Calculations on SiP (space group C2/m) with r²SCAN+rVV10 shifted to the HSE06 gap yield a real part of the refractive index at 589 nm with the electric field 26° off the a axis of 3.18, a principal index of refraction at λ = 589 nm with vibration direction 43° from c of 3.33 and a b-axis refractive index at 589 nm of 3.42.
Calculations on MnBiO$_{4}$ (space group I4$_{1}$/a) with r²SCAN+U shifted to the HSE06 gap yield an ordinary-ray index of refraction at a wavelength of 589 nm of 3.35 and a n (E ∥ c, λ = 589 nm) of 2.86.
With r²SCAN shifted to the HSE06 gap, we obtain for CrBa$_{2}$O$_{5}$ (space group C2/m) a real part of the refractive index at 589 nm with the electric field 7° off the a axis of 2.12, a b-axis refractive index at 589 nm of 2.18 and a refractive index n for 589 nm light polarised almost normal to the a–b plane of 2.23.
With r²SCAN+U shifted to the HSE06 gap, we obtain for Mn$_{7}$H$_{4}$P$_{6}$O$_{24}$ (space group P$\bar{1}$) a real part of the refractive index at 589 nm with the electric field 29° off the a axis of 1.67, a principal index of refraction at λ = 589 nm with vibration direction 43° from c of 1.68 and a principal refractive index at 589 nm (39° from b) of 1.70.